Simulation summary

Within DFT-r2SCAN, LaAu₄Al₈Ge (I4/mmm, #139) is found to have a plasma energy ħω_p of 4.22 eV, an rms band velocity at the Fermi level of 7.49 ×10⁵ m/s, a figure of merit ρ0λ of 22.4 ×10⁻¹⁶ Ω m², a minimum plasma energy ħω_p of 3.20 eV, a plasma frequency along the direction where it is highest of 4.64 eV and an electrical resistivity times electron mean free path (ρ·λ) for transport along the best axis of 18.8 ×10⁻¹⁶ Ω m². Within DFT-HSE06, Mo₃Si₅C₈ (P3m1, #156) is found to have a calculated band gap of 0.00 eV. Sr₂PtAuP₂ (P6̄m2, #187) was studied in DFT-r2SCAN, where its intensity reflection coefficient at 450 nm equals 33 %, its intensity reflection coefficient at 550 nm equals 41 %, its intensity reflection coefficient at 633 nm equals 34 % and its intensity reflection coefficient at 650 nm equals 32 %. Within DFT-r2SCAN, CaZn₂Sn₂ (P2₁/m, #11) is found to have a reflectance trough wavelength of 620 nm and a reflectance at the dip of 53 %. Within vdW-DF-C09, CaPt5Sb (P-1) is found to have a DOS within ~0.4 eV of EF of 0.625 states/eV per atom. Within DFT-r2SCAN, MgAg₆Sb (P4/mmm, #123) is found to have a Bader volume averaged over Mg sites of 6.4 Å3, a Bader volume averaged over Ag sites of 19.7 Å3 and a Bader volume averaged over Sb sites of 22.6 Å3. HfPd₈Ga₂ (C2/m, #12) was studied in DFT-r2SCAN, where its unscreened free-carrier plasma energy ħω_p equals 3.88 eV, its unscreened plasma energy (minimum over polarisation directions) equals 3.47 eV, its negative of the ratio of the real to the imaginary part of the permittivity at 633 nm equals 0.07, its solar energy absorption of an opaque layer equals 40 %, its visible transmittance T_vis at a film thickness of 10 nm equals 24 % and its hyperbolic bandwidth equals 0.00 eV. Within DFT-PBEsol, NaSc₂BiO₆ (R3, #146) is found to have a lowest zone-centre optic mode frequency (negative when imaginary) of 141.7 1/cm, a one-third of the trace of the high-frequency dielectric tensor of 5.041, a mean long-wavelength refractive index of 2.245 and a ne − no of -0.094. ScInAlN₃ (P3m1, #156) ([11̄00] axis strained by -2.25%, remaining dimensions unchanged) was studied in TPSS, where its total energy per atom referenced to zero strain equals 7.637 meV/atom and its applied uniaxial stress (σ > 0 for tension) equals -9.471 GPa. Within r²SCAN+rVV10, Ba6Sn2NF (Fm-3m) is found to have a formation enthalpy of -1.35 eV atom⁻¹. Lu₃NiGa₂InGe₂ (Amm2, #38) was studied in PET-OMat-S (machine-learned potential), where its incompressibility equals 76 GPa. Within DFT-r2SCAN, Y3Al2Ge4 (C2/m) is found to have an Y-4d N(EF) per eV per Y atom of 0.67, an Al-3p N(EF) per eV per Al atom of 0.15, a Ge-4s N(EF) per eV per Ge atom of 0.015 and a Ge-4p N(EF) per eV per Ge atom of 0.17. A vacant Se site (VSe) in La₄N₂Se₃ (C2/c, #15) (4e site (0, 0.4, 0.25)) was studied in r²SCAN+rVV10 with HSE06 band edges (remark: further charges may be stable), where its no. of unpaired electrons for defect charge +2 equals 0.00, its no. of unpaired electrons for defect charge +1 equals 1 and its no. of unpaired electrons for defect charge 0 equals 0.00. Within r²SCAN+rVV10, K₂Y₂US₆ (C2/m, #12) is found to have a size of the spin moment per uranium atom with spin-orbit interaction included of 1.77 Bohr magnetons. TlCuSnCl₆ (P3̄1c, #163) was studied in r²SCAN+rVV10, where its formation enthalpy equals -1.07 eV atom⁻¹. Rb₂WCl₄F₂ (C2/m, #12) was studied in r²SCAN+U+rVV10, where its DOS effective mass md* of the conduction band equals 15 m_0, its effective DOS Nc (T = 300 K) equals 1.4e+21 cm^-3, its ΔE to next CB (same spin) equals 0.96 eV, its hole mass equals 12 m_0, its density of states effective mass of holes equals 10 m_0 and its valence band effective density of states Nv at 300 K equals 8e+20 cm^-3.